Calculations on orthorhombic Ba₂Ge₂O₅S in Pmm2, No. 25 with PBE yield a conventional cell volume (Z = 1) of 161.3 Å³.
With PBEsol, we obtain for rhombohedral Co₃NiGe₄ in R3, No. 146 a unit cell volume (hexagonal axes, Z = 3) of 289.4 Å³ and a volume per atom of 12.06 Å³.
With SevenNet-0 (machine-learned potential), we obtain for NbLi in Pm-3m a volume of the unit cell (2 atoms) of 30.32 Å³.
With PBEsol, we obtain for orthorhombic ZrTa₃Si₄ in Pmm2, No. 25 a conventional cell volume (Z = 1) of 129.1 Å³.
Calculations on hexagonal Zr₅Ti in P-62m, No. 189 with r2SCAN yield a conventional cell volume of 134.7 Å³ and a number of atoms in the cell of 6.
Calculations on tetragonal Fe₅Rh₄Co in P4/m, No. 83 with PBE yield a conventional cell volume of 131.9 Å³ and a number of atoms in the cell of 10.
With r2SCAN, we obtain for tetragonal TiMoCu in P4/nmm, No. 129 a unit-cell volume of 86.88 Å³ and a number of atoms in the cell of 6.
Calculations on orthorhombic TiMoGe₄ in Pmn2₁, No. 31 with PET-OMAD-S (machine-learned potential) yield a unit cell volume (Z = 2) of 189.9 Å³.
With r2SCAN, we obtain for orthorhombic LaOSe in Cmce, No. 64 a unit cell volume (Z = 8) of 504.2 Å³ and a volume per atom of 21.01 Å³.
Calculations on tetragonal Sc₂HfAu in P4/mmm, No. 123 with MACE-MPA-0 (machine-learned potential) yield a unit cell volume of 85.36 Å³, a number of formula units Z of 1 and a volume per atom of 21.34 Å³.
Calculations on tetragonal ThMg₂Pd₅ in I4/mmm, No. 139 with r2SCAN yield a cell volume (Z = 2) of 273.9 Å³.
With r2SCAN+rVV10, we obtain for tetragonal MgWSe₄ in I-4, No. 82 a cell volume of 345.0 Å³ and a number of atoms in the cell of 12.
Calculations on monoclinic Sr₂MoO₅ in P2₁/c, No. 14 with r2SCAN+rVV10 yield a conventional cell volume of 534.1 Å³, a number of formula units Z of 4 and a volume per atom of 16.69 Å³.
With r2SCAN, we obtain for orthorhombic NaB₂CN in Pmc2₁, No. 26 a unit cell volume of 105.7 Å³ and a number of atoms in the cell of 10.
Calculations on tetragonal ordered Fe₃Sn₀.₅Si₀.₅ in P4/mmm, No. 123 with PET-OMat-S (machine-learned potential) yield a conventional cell volume (8 atoms) of 97.46 Å³ and a volume per atom of 12.18 Å³.
With GFN1-xTB (tight binding), we obtain for trigonal Ge₂Si in P3m1, No. 156 a unit-cell volume (12 atoms) of 282.5 Å³.